First-principles data

Within r2SCAN and r2SCAN+rVV10, Ba4P3 in Pbam, No. 55 is found to have an electronic permittivity of 8.00, an ionic permittivity of 15.2, a refractive index of 2.83, a birefringence of 0.103, a reflectance below the gap of 0.228 and an electronic polarisability of 39.1 Å³ per formula unit. Within HSE, AlGeSe in R-3m, No. 166 is found to have an electronic permittivity of 7.38, a refractive index of 2.72, a birefringence of 0.415, a reflectance below the gap of 0.213 and an electronic polarisability of 11.8 Å³ per formula unit. Li6Nb2O7 in P-1, No. 2 was studied in r²SCAN (remark: has imaginary modes), where its electronic permittivity equals 4.68, its refractive index equals 2.16, its birefringence equals 0.633, its reflectance below the gap equals 0.135, its electronic polarisability equals 19.4 Å³ per formula unit and its highest polar longitudinal frequency equals 818 cm-1.